formula  space group  theory  result
Zr2CoN  Cmcm  DFT (r2SCAN)  mean combined spin moment of each Co atom and the polarization it induces 0.87 μ_B
VMgCs2F6  Fm-3m  r2SCAN+U  mean combined spin moment of each V atom and the polarization it induces 3 μ_B
TaMnP  Pnma  DFT (r2SCAN)  mean combined spin moment of each Mn atom and the polarization it induces 2.17 μ_B
CuTi2O5  C2/c  r2SCAN+U  mean combined spin moment of each Cu atom and the polarization it induces 1 μ_B